Formula, Symmetry, Functional, Remark, Total magnetization [μB per formula unit]
Hf2NH2, P-3m1, r2SCAN, -, 0.00
Hg2Zn3O5, Pc, r²SCAN+rVV10, -, 0.00
LuBi(PO4)2, I-4m2, r2SCAN, -, 0.00
Li3PtTl, R3m, PBEsol, -, 0.00
chalcopyrite MgSiAs2, -, r2SCAN, -, 0.00
RbCrN2, Fd-3m, PBEsol, -, 0.00
CuInS2, Cm, HSE06, -, 0.00
La7YTi8Sb8O48, P312, r²SCANh, -, 0.00
Cu2CdGeSe3S, Cm, r²SCAN+rVV10, -, 0.00
Zr3GeO7, R3m, r2SCAN, -, 0.00
FeCoNi, I4mm, WC, -, 4.74
BaVBi2, I4/mmm, r2SCAN, -, 0.00
NiAu11Tl5GeAs4P8, Pm, LDA, -, 0.00
GeS2, P63mc, HSE06+D3, -, 0.00
Hf2Co2H, Cmce, PBEsol, the magnetic order is undecided, 0.00
Na3CoF6, P21/c, r2SCAN, other calculations of this phase find no net moment, 4.0